Computed values

Compound & Space group & Case & Method & Remark & Result \\
\hline
tetragonal ordered Ba₀.₅Sr₀.₅CuSeF & P4mm & - & DFT-r2SCAN & - & E_hull 6 meV per atom; cohesive energy Ec 4.55 eV/atom; calculated density 5.90 g/cc \\
tetragonal MoMnCo₂ & P4/mmm & - & DFT-r2SCAN & metallic, and in good metals electrons carry most of the heat & B/G 1.92; P-wave velocity VP 6.23 km s⁻¹; shear-wave speed cs 3.45 km s⁻¹; average sound velocity 3.85 km s⁻¹; Debye characteristic temperature 490 K; glass limit of κ_lat 1.3 W m⁻¹ K⁻¹ \\
monoclinic Rb₃Ta₂AsS₁₁ & Cc & - & DFT-PBEsol & - & formation enthalpy -0.87 eV/atom \\
trigonal K₃PuNb₂O₉ & P3̄m1 & - & r²SCAN+U & - & Nb-site Vzz 0.71 ×10²¹ V/m²; η of the EFG at Nb 0.02; Nb quadrupolar coupling constant CQ (absolute value) 5.50 MHz; highest NQR transition frequency for Nb 0.917 MHz \\
monoclinic GaS & P2/m & - & DFT-r2SCAN & - & modulus of rigidity 17 GPa; modulus of elasticity 44 GPa \\
rhombohedral LiAuH₂ & R3̄m & - & DFT-PBEsol & - & lowest optical-branch frequency at the BZ center (negative for an imaginary mode) 238.8 cm-1 \\
normal spinel MgIn₂S₄ & - & substitutional cobalt impurity at the magnesium site & DFT-HSE06 & - & (0/-1) level relative to the valence band maximum 2.73 eV; (0/-1) level's depth below the conduction band minimum 0.02 eV \\
tetragonal ordered Sr₂.₅Ca₀.₅Zn₂ & P4/mmm & - & PET-OMAD-S (machine-learned potential) & - & lowest optical-branch frequency at the BZ center (negative for an imaginary mode) 30.67 cm-1 \\